Computed values

With r2SCAN meta-GGA, we obtain for Na2Li2IrO4 in C2/m a magnetic moment of 1.00 μB/formula unit.
Calculations on SrIr2O6 in P-31m with r2SCAN meta-GGA (remark: other calculations of this phase find no net moment) yield a net magnetic moment of 2.11 μB/formula unit.
Calculations on hafnium disilicide in Fddd with GGA-PBEsol yield a net magnetic moment of 0.00 μB per formula unit.
Calculations on Fe9Co2Pd in P4/mmm with r2SCAN meta-GGA (remark: another spin order may be lower) yield a magnetic moment of 29.11 μB per formula unit.
With LDA (VWN), we obtain for CoVAs2 in Pmn2_1 (remark: another spin order may be lower) a net moment per formula unit of 1.45 μB.
With r²SCAN+rVV10, we obtain for tungsten aluminum boride MAB phase a magnetic moment of 0.00 μB/formula unit.
Calculations on NaSr3RuO6 in R-3c with r2SCAN meta-GGA yield a magnetic moment per formula unit of 0.00 μB.
With r2SCAN meta-GGA, we obtain for SrZnSn in P-6m2 a total magnetic moment of 0.00 μB per formula unit.
Calculations on MnCrFe8B4Si2 in I4/m with GGA-PBE (remark: another spin order may be lower) yield a total moment μ_tot of 14.06 μB per formula unit.
Calculations on Hf2Zr2TiSi4 in P41212 with r2SCAN meta-GGA yield a magnetic moment per formula unit of 0.00 μB.
Calculations on Mn3Ga in Fm-3m with r2SCAN meta-GGA (remark: not the ground state) yield a total spin moment of 10.91 μB/formula unit.
With r2SCAN meta-GGA, we obtain for YCoSi2 in Cmcm a net magnetic moment of 0.00 μB/formula unit.
Calculations on AgCo2Cl6 in C2/m with r²SCAN+U yield a magnetic moment per formula unit of 0.00 μB.
With r²SCAN+rVV10, we obtain for CsCuMoTe4 in I-4 a total spin moment of 0.00 μB per formula unit.
With r²SCAN+U, we obtain for Ag5Ni2Sb2O10 in C2/m a magnetic moment per formula unit of 0.00 μB.
Calculations on Mo13Cr3 in Amm2 with r2SCAN meta-GGA yield a magnetic moment per formula unit of 0.22 μB.
With r2SCAN meta-GGA, we obtain for Sr2Pb3Si3O11 in P-6 a total spin moment of 0.00 μB per formula unit.
Calculations on Ra2YMoO6 in Immm with r²SCAN+U yield a total magnetic moment of 0.00 μB/formula unit.
With SOGGA, we obtain for L12 TiCo3 a magnetic moment of 2.42 μB/formula unit.
Calculations on FeAlSb in P4/mbm with r²SCAN+rVV10 yield a magnetic moment of 2.23 μB/formula unit.
Calculations on Ca5Ir6O18 in Im-3 with r2SCAN meta-GGA yield a net magnetic moment of 2.00 μB per formula unit.
With HSE06 hybrid DFT, we obtain for Ta2CrFe in P4/mmm (remark: other calculations of this phase find no net moment) a magnetic moment of 1.57 μB/formula unit.
Calculations on U2Sn2S7 in Imm2 with r2SCAN meta-GGA yield a M_tot per f.u. of 0.00 μB.
With GGA-PBEsol, we obtain for Fe2Co2Ni in R3m (remark: another spin order may be lower) a total magnetic moment of 8.70 μB per formula unit.